compound; symmetry; method; result
SrLa3Zn4; P4/mmm; r2SCAN; "Fermi-level DOS projected onto Sr 4d orbitals (per eV per Sr atom) 0.58; Fermi-level DOS projected onto La 5d orbitals (per eV per La atom) 1.10; Fermi-level DOS projected onto La 4f orbitals (per eV per La atom) 0.13; Fermi-level DOS projected onto Zn 3d orbitals (per eV per Zn atom) 0.012"
MgAu12Al6; R-3; r2SCAN; "absorptive part of the interband relative permittivity at 0.5 eV 143; absorptive part of the interband relative permittivity at 0.75 eV 88; absorptive part of the interband relative permittivity at 1 eV 53; absorptive part of the interband relative permittivity at 1.25 eV 38; absorptive part of the interband relative permittivity at 1.5 eV 25; absorptive part of the interband relative permittivity at 2 eV 18"